Calculations on SnGeSi14 (P-42m) with PBE yield a cell volume V of 343.4 Å³, a number of atoms in the cell of 16 and a volume per atom of 21.46 Å³.

Calculations on Hf2MoCd (P4/mmm) with MACE-MPA-0 (machine-learned potential) yield a cell volume V of 80.01 Å³ and a number of formula units Z of 1.

With PBEsol, we obtain for Cu7Ni2Sn3 (P3m1, trigonal) a cell volume V (12 atoms) of 161.7 Å³ and a volume per atom of 13.48 Å³.

With PBEsol, we obtain for Mg2Rh (I4/mcm, tetragonal) a cell volume V of 219.1 Å³ and a number of atoms in the cell of 12.

Calculations on BBe3LiO5 (P1, triclinic) with r2SCAN yield a cell volume V of 139.6 Å³, a number of atoms in the cell of 20 and a volume per atom of 6.980 Å³.

With PET-OMAD-S (machine-learned potential), we obtain for rock-salt CaO (Fm-3m, cubic) a cell volume V (Z = 4) of 108.3 Å³.

Calculations on CaMgSe2 (R3m, rhombohedral) with LDA yield a cell volume V (hexagonal axes, Z = 3) of 266.9 Å³.

Calculations on CrMnO6Tb2 (P21/c, monoclinic) with PBE+U yield a cell volume V (20 atoms) of 231.4 Å³.

With r2SCAN, we obtain for BeO2Zn (P41212, tetragonal) a cell volume V (Z = 4) of 149.4 Å³.

Calculations on Co4FeNiPd2 (Cm, monoclinic) with r2SCAN yield a cell volume V of 388.1 Å³ and a number of formula units Z of 4.

Calculations on GaMg (P-6m2, hexagonal) with r2SCAN yield a cell volume V of 38.64 Å³ and a number of atoms in the cell of 2.

Calculations on Ba3IrO5 (Immm, orthorhombic) with MACE-MPA-0 (machine-learned potential) yield a cell volume V of 312.0 Å³ and a number of atoms in the cell of 18.